Simulation summary

Q: What does MGGAC give for Al₂Co₄MoTa [P4/mmm, No. 123] (+1.5% biaxial strain in the (001) plane)?
A: The net spin moment is 0.6 μB per atom.

Q: What does revPBE+D3 give for A15 Cr₃Ga?
A: The net spin moment is 0.0 μB per atom.

Q: What does r2SCAN give for Ac₃Bi₂Ga₃O₁₂ [Ia3̄d, No. 230]?
A: The net spin moment is 0.0 μB per atom.

Task: estimate the r2SCAN result for Li₅PuSe₄ [Immm, No. 71].
Answer: net spin moment 0.0 μB per atom

Q: What does HSE06+D3 give for PoS₂₃Sn₁₂ [P1, No. 1]?
A: The net spin moment is 0.0 μB per atom.

Q: What does HSE06 give for FrRhF6 [R-3]?
A: The net spin moment is 0.2 μB per atom.

Q: What does r2SCAN+rVV10 give for Cu₂Ge₅P₈Zn [P1, No. 1]?
A: The net spin moment is 0.0 μB per atom.

Task: estimate the LDA result for Cu₄ThZn [F4̄3m, No. 216].
Answer: net spin moment 0.0 μB per atom

Q: What does r2SCAN give for BNb₅Ru₄ [Pm, No. 6]?
A: The net spin moment is 0.0 μB per atom.

Q: What does r2SCAN+U give for Co₄Cu₃O₁₂Zr [Immm, No. 71]?
A: The net spin moment is 0.1 μB per atom.

Q: What does r2SCAN+U+rVV10 give for Br₂IMnTl [P2₁/m, No. 11]?
A: The net spin moment is 0.0 μB per atom.

Task: estimate the HSE06 result for MnAl (manganese aluminum) [Pm3̄m, No. 221].
Answer: net spin moment 1.7 μB per atom